Computed values

Task: estimate the PBEsol result for MnRu3Co (I4mm) (remark: not the ground state).
Answer: calculated band gap 0.00 eV

Q: What does r2SCAN give for Sc2MoB6 (P6/mmm)?
A: The interband ε2 (3 eV) is 12 and the interband ε2 (5 eV) is 9.5.

Task: estimate the r2SCAN + SOC result for Hf2CrAl3 (P63/mmc).
Answer: magnetic anisotropy constant 4.15 MJ/m³, magnetic anisotropy energy 2.7 meV per magnetic atom, magnetic anisotropy field 40 T, magnetic hardness parameter 8.69, bound on the energy product 14 kJ/m³ and spin magnetisation 0.26 T

Task: estimate the r2SCAN+rVV10 result for Hg3Te2IBr (C2/m).
Answer: elastic constant (C11) 31.8 GPa, elastic constant (C12) 16.3 GPa, elastic constant (C13) 19.7 GPa, elastic constant (C22) 28.0 GPa, elastic constant (C23) 21.0 GPa and elastic constant (C33) 35.7 GPa